First-principles data

Within DFT-r2SCAN, hexagonal Zr₄HgC₂Bi (P6̄m2, No. 187) is found to have a unit cell volume of 147.3 Å³ and a number of formula units Z of 1. hexagonal Fe₃Cr₃GeAs₂ (P6̄2m, No. 189) was studied in DFT-r2SCAN (remark: doubtful: it relaxed to a cell whose proportions differ from the given one's by over 8%), where its conventional cell volume (9 atoms) equals 125.1 Å³. trigonal cesium lithium scandium bromide Cs₂LiScBr₆ (P3̄m1, No. 164) was studied in r2SCAN+rVV10, where its cell volume V equals 316.9 Å³, its number of atoms in the cell equals 10 and its volume per atom equals 31.69 Å³. monoclinic PbGe₂Br₆ (C2/m, No. 12) was studied in r2SCAN+rVV10, where its cell volume V (18 atoms) equals 564.3 Å³. triclinic rubidium mercury iron iodide RbHgFe₂I₈ (P1, No. 1) was studied in r2SCAN+U+rVV10, where its unit cell volume (Z = 1) equals 516.8 Å³ and its volume per atom equals 43.07 Å³. Within MACE-MPA-0 (machine-learned potential), cubic intermetallic AgCuBi (F4̄3m, No. 216) is found to have a cell volume V of 261.1 Å³, a number of formula units Z of 4 and a volume per atom of 21.76 Å³. orthorhombic tungsten titanium oxide WTiO₄ (Pnc2, No. 30) was studied in DFT-PBEsol, where its unit cell volume (12 atoms) equals 128.6 Å³. Within DFT-r2SCAN, trigonal cesium niobium bismuth oxide Cs₃Nb₂BiO₉ (P3̄m1, No. 164) is found to have a cell volume of 218.7 Å³ and a number of formula units Z of 1.